Simulation summary

Crystal & Space group & Theory & Result \\
\hline
WC-type MoC & - & r2SCAN & conventional cell volume (2 atoms) 20.70 Å³ \\
MnSTe & F$\bar{4}$3m & PBEsol & unit cell volume (Z = 16) 883.8 Å³ \\
intermetallic RbNa$_{2}$Au$_{3}$Bi$_{2}$ & R$\bar{3}$m & LDA & cell volume (hexagonal axes) 616.3 Å³; number of formula units Z 3 \\
scandium vanadium carbide (ScVC$_{2}$) & R$\bar{3}$m & PBE & cell volume (hexagonal axes) 126.2 Å³; number of formula units Z 3 \\